DFT results

When Al2SeS (space group P-6m2) is calculated with PBE+D4, the volume of the unit cell (8 atoms) is 182.3 Å³.
We ran r²SCAN+SOC on Mg2InN (space group R-3m) and found that its volume of the conventional unit cell (hexagonal axes) is 203.3 Å³ and its number of atoms in the cell is 12.